First-principles data

At the HSE06 with spin-orbit coupling where it matters, at 300 K level, r-BN [R3m] shows a hole density-of-states effective mass (HSE06) of 5.85 m0.